Simulation summary

Ag3GeSe2S2 [C2, no. 5] was studied in DFT (r2SCAN) (remark: metallic, and in good metals electrons carry most of the heat), where its bulk modulus divided by modulus of rigidity equals 4.74, its compressional wave velocity equals 3.68 km s⁻¹, its speed of sound (transverse waves) equals 1.49 km s⁻¹, its mean sound velocity vm equals 1.69 km s⁻¹, its ΘD equals 175 K and its minimum lattice thermal conductivity κ_min equals 0.45 W m-1 K-1. Within r2SCAN+U+rVV10, Al2VCl8 [C2/c, no. 15] is found to have a bulk modulus divided by modulus of rigidity of 1.69, a compressional wave velocity of 3.10 km s⁻¹, a speed of sound (transverse waves) of 1.79 km s⁻¹, a mean sound velocity vm of 1.98 km s⁻¹, a ΘD of 202 K and a minimum lattice thermal conductivity κ_min of 0.43 W m-1 K-1. Ca3GaAlSi2 [Imm2, no. 44] was studied in DFT (r2SCAN) (remark: metallic, and in good metals electrons carry most of the heat), where its bulk modulus divided by modulus of rigidity equals 1.34, its compressional wave velocity equals 6.33 km s⁻¹, its speed of sound (transverse waves) equals 3.87 km s⁻¹, its mean sound velocity vm equals 4.27 km s⁻¹, its ΘD equals 441 K and its minimum lattice thermal conductivity κ_min equals 0.94 W m-1 K-1. Within DFT (r2SCAN), BaCaPtGa [Amm2, no. 38] (remark: metallic, and in good metals electrons carry most of the heat) is found to have a bulk modulus divided by modulus of rigidity of 1.75, a compressional wave velocity of 2.80 km s⁻¹, a speed of sound (transverse waves) of 1.59 km s⁻¹, a mean sound velocity vm of 1.77 km s⁻¹, a ΘD of 169 K and a minimum lattice thermal conductivity κ_min of 0.34 W m-1 K-1. RbAuH [Cmmm, no. 65] was studied in r2SCAN+rVV10, where its bulk modulus divided by modulus of rigidity equals 2.59, its compressional wave velocity equals 2.10 km s⁻¹, its speed of sound (transverse waves) equals 1.06 km s⁻¹, its mean sound velocity vm equals 1.19 km s⁻¹, its ΘD equals 123 K and its minimum lattice thermal conductivity κ_min equals 0.29 W m-1 K-1. Ta2RhS6 [C2/m] was studied in r2SCAN+rVV10 (remark: metallic, and in good metals electrons carry most of the heat), where its bulk modulus divided by modulus of rigidity equals 1.63, its compressional wave velocity equals 3.81 km s⁻¹, its speed of sound (transverse waves) equals 2.21 km s⁻¹, its mean sound velocity vm equals 2.45 km s⁻¹, its ΘD equals 273 K and its minimum lattice thermal conductivity κ_min equals 0.64 W m-1 K-1. SrCu6P2 [P4/mmm, no. 123] was studied in DFT (r2SCAN) (remark: metallic, and in good metals electrons carry most of the heat), where its bulk modulus divided by modulus of rigidity equals 2.41, its compressional wave velocity equals 4.47 km s⁻¹, its speed of sound (transverse waves) equals 2.31 km s⁻¹, its mean sound velocity vm equals 2.59 km s⁻¹, its ΘD equals 311 K and its minimum lattice thermal conductivity κ_min equals 0.83 W m-1 K-1. C5H12CuIN2S [P-1, no. 2] was studied in r2SCAN+rVV10, where its bulk modulus divided by modulus of rigidity equals 1.91, its compressional wave velocity equals 3.40 km s⁻¹, its speed of sound (transverse waves) equals 1.89 km s⁻¹, its mean sound velocity vm equals 2.10 km s⁻¹, its ΘD equals 283 K and its minimum lattice thermal conductivity κ_min equals 0.81 W m-1 K-1. MnAl5 [P-62m] was studied in DFT (r2SCAN) (remark: metallic, and in good metals electrons carry most of the heat), where its bulk modulus divided by modulus of rigidity equals 1.35, its compressional wave velocity equals 6.64 km s⁻¹, its speed of sound (transverse waves) equals 4.05 km s⁻¹, its mean sound velocity vm equals 4.47 km s⁻¹, its ΘD equals 541 K and its minimum lattice thermal conductivity κ_min equals 1.4 W m-1 K-1. Within r2SCAN+rVV10, Na2MnGe2Se6 [I4/mcm] is found to have a bulk modulus divided by modulus of rigidity of 1.88, a compressional wave velocity of 2.95 km s⁻¹, a speed of sound (transverse waves) of 1.65 km s⁻¹, a mean sound velocity vm of 1.83 km s⁻¹, a ΘD of 185 K and a minimum lattice thermal conductivity κ_min of 0.40 W m-1 K-1. LaPt3Sn [I4mm, no. 107] was studied in DFT (r2SCAN) (remark: metallic, and in good metals electrons carry most of the heat), where its bulk modulus divided by modulus of rigidity equals 3.08, its compressional wave velocity equals 3.75 km s⁻¹, its speed of sound (transverse waves) equals 1.79 km s⁻¹, its mean sound velocity vm equals 2.01 km s⁻¹, its ΘD equals 217 K and its minimum lattice thermal conductivity κ_min equals 0.53 W m-1 K-1. Ba2Mg6In3 [P-62m, no. 189] was studied in DFT (r2SCAN) (remark: metallic, and in good metals electrons carry most of the heat), where its bulk modulus divided by modulus of rigidity equals 1.98, its compressional wave velocity equals 3.73 km s⁻¹, its speed of sound (transverse waves) equals 2.05 km s⁻¹, its mean sound velocity vm equals 2.28 km s⁻¹, its ΘD equals 218 K and its minimum lattice thermal conductivity κ_min equals 0.45 W m-1 K-1.